Simulation summary

MACE-MPA-0 (machine-learned potential) predicts that TiNaSe2 (No. 119) has a unit cell volume (Z = 2) of 197.4 Å³.
MS0 gives In3Al3P2Sb4 (P3m1) a unit cell volume (12 atoms) of 348.6 Å³ and a volume per atom of 29.05 Å³.
r²SCAN gives HgPb3Se4 (No. 1) a volume of the conventional unit cell (Z = 2) of 467.5 Å³.
PET-OMat-S (machine-learned potential) predicts that GaCuPt (No. 216) has a unit cell volume (Z = 4) of 194.4 Å³.